Simulation summary

Within vdW-DF-cx, tetragonal Rh4AuSn3 in P4/mmm (remark: doubtful: it includes the strain energy of another functional's geometry) is found to have a formation enthalpy of -0.3 eV atom⁻¹.
tetragonal La2RhGa12 in P4/nbm was studied in r2SCAN meta-GGA, where its formation enthalpy equals -0.5 eV atom⁻¹.